First-principles data

rigid-ion Morse (force field) gives ZrSnO4 (I-4m2) a cell volume V (Z = 2) of 165.3 Å³ and a volume per atom of 13.77 Å³.